Computed values

According to r2SCAN + SOC, monoclinic Sr2ZnSbN (space group P21/m) (remark: The undoped crystal's own electrons and holes change the coefficient by 10 μV/K or more up to 10¹⁹ per cm³ at 900 K, and the second set's often at heavier doping and lower temperature too. Those values hang on the gap, and on giving electrons and holes the same relaxation time. r2SCAN usually makes a gap too narrow. HSE06 gives these bands a gap of 1.00 eV) has a σ/τ (undoped, 600 K) of 0.015 ×10¹⁸ per Ω m s and a σ/τ (undoped, 900 K) of 0.24 ×10¹⁸ per Ω m s.